Calculated properties

compound & space group & system & theory & remark & ΔE$_f$ [eV] \\
\hline
Cr3GaN & P-4m2 & neutral Cr vacancy, site 1a at 0 0 0, Cr-rich & DFT (r2SCAN) & - & 0.69 \\
trigonal Cu$_2$PtC$_6$N$_8$H$_6$ & P-3m1 & neutral carbon-on-copper antisite, 69-atom cell, from the pure elements & DFT (LDA) & doubtful: it includes the strain energy of another functional's geometry & 9.01 \\
monoclinic Ag$_2$Cu$_7$ & C2/m & neutral nitrogen interstitial, 27-atom cell, Ag-rich & MACE-MPA-0 (machine-learned potential) & - & 1.74 \\
tetragonal Ba$_2$MgAg$_3$Zn$_4$ & P-4m2 & neutral silver interstitial, 30-atom cell, from the pure elements & DFT (r2SCAN) & - & 0.49 \\
SnGe5 & Pmm2 & neutral Ge-on-Sn antisite, 24-atom cell, Sn-rich & DFT (r2SCAN) & - & -0.17 \\
monoclinic Mo$_8$P$_5$ & Pm & neutral molybdenum vacancy defect (site 3 of 8), 26-atom cell, Mo-rich & PET-MAD-S 1.6 (machine-learned potential) & - & 1.41 \\
Ag2MgSiTe4 & I-42m & neutral Te vacancy, Te-rich & r²SCAN+rVV10 & - & 2.01 \\
monoclinic Y$_2$Sc$_3$AlN$_6$ & C2 & neutral yttrium vacancy defect (site 1 of 2), 48-atom cell, from the pure elements & hybrid DFT (HSE06) & doubtful: it includes the strain energy of another functional's geometry & 9.65 \\